r2SCAN meta-GGA run on Au₂YGe₂ (I4/mmm, #139) finished: unit cell volume = 197.7 Å³, number of formula units Z = 2
r2SCAN meta-GGA run on Pt₃GdB (P4mm, #99) finished: volume of the conventional unit cell = 79.90 Å³, number of formula units Z = 1, volume per atom = 15.98 Å³
PET-OMat-S (machine-learned potential) run on GaMgSr (Pnma, #62) finished: cell volume (Z = 4) = 335.2 Å³, volume per atom = 27.93 Å³
r2SCAN meta-GGA run on CaNbRu (P4/nmm) finished: cell volume V = 138.8 Å³, number of formula units Z = 2
r2SCAN meta-GGA run on Zn₃Te₂Se (Imm2, #44) finished: cell volume V = 318.2 Å³, number of formula units Z = 2
r2SCAN+rVV10 run on Bi₂Y₉Te₈ (R-3m, #166) finished: unit-cell volume (hexagonal axes) = 1758 Å³, number of formula units Z = 3
r2SCAN+rVV10 run on IrCuRbCl₆ (C2, #5) finished: unit cell volume = 483.7 Å³, number of formula units Z = 2
vdW-DF2 run on hcp Ru (P63/mmc) finished: cell volume = 29.72 Å³, number of atoms in the cell = 2